r²SCAN predicts that BeZnSe$_{2}$ (space group Cc, #9) has a unit cell volume (Z = 8) of 634.8 Å³.

GGA-PBEsol predicts that AlB3PAs3 (space group Pm) has a conventional cell volume (8 atoms) of 121.8 Å³ and a volume per atom of 15.22 Å³.

r²SCAN+D4 gives fcc cesium a unit cell volume of 492.3 Å³, a number of atoms in the cell of 4 and a volume per atom of 123.1 Å³.

PET-MAD-S 1.6 (machine-learned potential) gives LaRh2Si2 (space group I4/mmm) a conventional cell volume of 177.1 Å³, a number of formula units Z of 2 and a volume per atom of 17.71 Å³.

HSE06 predicts that Cu$_{4}$As (space group I4/m, #87) has a unit cell volume of 129.0 Å³ and a number of atoms in the cell of 10.

OFR2 gives MgAl$_{2}$GeN$_{4}$ (space group I$\bar{4}$2m, #121) a unit cell volume of 177.4 Å³ and a number of formula units Z of 2.

rev-vdW-DF2 gives GeSiC$_{3}$ (space group R$\bar{3}$m, #166) a cell volume (hexagonal axes) of 314.7 Å³ and a number of formula units Z of 6.

r²SCAN+rVV10 gives VO(OH)$_{2}$ (vanadyl hydroxide) (space group Amm2, #38) a unit-cell volume of 99.12 Å³ and a number of formula units Z of 2.

r²SCAN predicts that Ga$_{2}$BAs$_{3}$ (space group Cmc2$_{1}$, #36) has a volume of the conventional unit cell of 462.5 Å³, a number of atoms in the cell of 24 and a volume per atom of 19.27 Å³.

vdW-DF-cx gives Ga$_{2}$S$_{2}$Te (space group Cc, #9) a unit cell volume of 500.0 Å³ and a number of formula units Z of 4.

r²SCAN predicts that CuZn2AlS4 (space group I-42m) has a unit-cell volume (16 atoms) of 303.4 Å³ and a volume per atom of 18.96 Å³.

r²SCAN gives SrS2 (space group C2/c) a volume of the conventional unit cell (Z = 4) of 308.4 Å³.

MACE-MPA-0 (machine-learned potential) predicts that PbSiO$_{4}$ (space group Pmn2$_{1}$, #31) has a cell volume (12 atoms) of 133.7 Å³.

r²SCAN predicts that Li$_{2}$LuAuCl$_{6}$ (space group P$\bar{1}$, #2) has a unit-cell volume (Z = 1) of 261.5 Å³.

rSCAN gives zinc-blende AlP (space group F-43m) a volume of the unit cell of 163.9 Å³, a number of atoms in the cell of 8 and a volume per atom of 20.49 Å³.

rev-vdW-DF2 predicts that PbSiAsSb (space group R3m, #160) has a volume of the conventional unit cell (hexagonal axes, 12 atoms) of 402.9 Å³.

r²SCAN+rVV10 gives CsRbPtP$_{2}$ (space group Cmcm, #63) a unit cell volume (Z = 4) of 600.0 Å³.

r²SCAN predicts that BaMgMoO5 (space group P63/mmc) has a cell volume V of 253.4 Å³ and a number of atoms in the cell of 16.

GGA-PBEsol gives MgZn$_{2}$S$_{3}$ (space group P$\bar{3}$m1, #164) a volume of the conventional unit cell (Z = 2) of 196.0 Å³.

r²SCAN predicts that KBaSnNbO6 (space group F-43m) has a unit cell volume of 538.9 Å³ and a number of atoms in the cell of 40.

PBEsol+D3(BJ) predicts that Mg$_{2}$C (dimagnesium carbide) (space group Fm$\bar{3}$m, #225) has a unit cell volume (12 atoms) of 154.1 Å³.

MACE-MPA-0 (machine-learned potential) predicts that Pb$_{2}$HfSnO$_{6}$ (space group P4mm, #99) has a unit-cell volume of 144.2 Å³ and a number of formula units Z of 1.

r²SCAN+rVV10 predicts that Cs$_{2}$TlAsI$_{6}$ (space group Fm$\bar{3}$m, #225) has a cell volume of 1778 Å³ and a number of formula units Z of 4.

MACE-MPA-0 (machine-learned potential) gives LaPdAs (space group I4$_{1}$md, #109) a volume of the conventional unit cell of 276.8 Å³ and a number of formula units Z of 4.